First-principles data

orthorhombic La2CePt3Sn3 (space group Amm2, orthorhombic) | r2SCAN | μ_0M_s 0.059 T
hexagonal ScTi3In3 (space group P63/m, hexagonal) | r2SCAN | μ_0M_s 0.040 T | DOS spin polarization at EF 12 %
tetragonal La2Rh4SbAs3 (space group P-4m2, tetragonal) | r2SCAN | μ_0M_s 0.052 T | DOS spin polarization at EF 12 %
EuAlTeO6 (space group P312) | r2SCAN | μ_0M_s 0.63 T
CsReBr6 (space group C2/c) | r²SCAN+rVV10 | μ_0M_s 0.094 T | DOS spin polarization at EF 100 %
CsV3F9 (space group P6/mmm) | r²SCAN+U | μ_0M_s 0.42 T | DOS spin polarization at EF 100 %
monoclinic C5H4CoNO3P (space group P21/c, monoclinic) | r²SCAN+rVV10 | μ_0M_s 0.11 T
tetragonal La5Zn2Sn (space group I4/mcm, tetragonal) | r2SCAN | μ_0M_s 0.041 T | DOS spin polarization at EF 2 %